Simulation summary

According to r²SCAN, YRuPtGe2 in I-4m2 has a ratio of absorption cross-section to particle volume for a small sphere suspended in water at wavelengths of 400 to 700 nm of 17 μm²/μm³ and a ratio of absorption cross-section to particle volume for a small sphere suspended in water at wavelengths of 700 to 1350 nm of 5.7 μm²/μm³.
At the PBEsol+U level, CsKUBr6 in F-43m (remark: doubtful) shows a density of states within about 0.4 eV of the Fermi energy of 0.467 states/eV per atom and a degree of spin polarisation around EF of 100 %.
At the r²SCAN level, Ti8PdSi2Sb4 in I-42m shows an average Bader charge of Ti of 1.10 e, an average Bader charge of Pd of -0.63 e, an average Bader charge of Si of -1.69 e and an average Bader charge of Sb of -1.20 e.
According to r²SCAN, La8C3NCl4 in R-3m has an average Bader charge of La of 1.46 e, an average Bader charge of C of -2.09 e, an average Bader charge of N of -1.87 e and an average Bader charge of Cl of -0.88 e.
According to r2SCAN+rVV10, K3Y2PuSe6 in C2/m has a zz component of the Y electric-field-gradient tensor in its principal axis system of 1.20 ×10²¹ V/m² and an electric field gradient asymmetry η at the yttrium nucleus of 0.02.
At the r²SCAN level, Ti3Rh5 in Cmmm shows a (ρλ)_max (worst transport axis) of 17.8 ×10⁻¹⁶ Ω m².
At the r²SCAN level, Hf6FeZn5 in Immm shows an intraband plasma frequency of 2.16 eV, a Fermi velocity vF (rms) of 2.48 ×10⁵ m/s, a resistivity–mean free path product (ρλ) of 28.7 ×10⁻¹⁶ Ω m², a lowest plasma frequency ωp of 1.91 eV, a max. plasma freq. of 2.35 eV and a ρλ along the most favorable axis of 23.9 ×10⁻¹⁶ Ω m².
According to r2SCAN+rVV10, C5H11N3S in P21/c has a zz component of the S electric-field-gradient tensor in its principal axis system of 21.6 ×10²¹ V/m², an electric field gradient asymmetry η at the sulfur nucleus of 0.56, an unsigned quadrupole coupling constant (QCC) of S of 36.2 MHz and a frequency of the uppermost S NQR line of 19.0 MHz.
At the r²SCAN level, γ-Cu3Sn in Fm-3m (at 16 gigapascals) shows a density of states within about 0.2 eV of the Fermi energy of 0.185 states/eV per atom and an average Fermi velocity of 13.59 10⁵ m/s.
At the r²SCAN level, a vanadium-for-Ti substitution in Ti2GaC MAX phase in P63/mmc (1 of 16 replaced) shows an a-axis length of 3.060 Å, a c-axis length of 13.30 Å, a ⟨d⟩ from the doped site to its 3 NNs of 2.031 Å and a ΔV_atom/V_atom of -0.962 %.
According to r2SCAN+rVV10 with HSE06 band edges, Fm-3m KF(100) on P63mc InN(11-20) has a VBO (KF relative to InN) of -4.00 eV and a CBO (KF relative to InN) of 3.71 eV.
At the MACE-MPA-0 (machine-learned potential) level, titanium mononitride (-1.2% (111) biaxial strain) shows a strain energy per atom of 3.986 meV atom⁻¹ and a mean in-plane stress (negative in compression) of -5.660 GPa.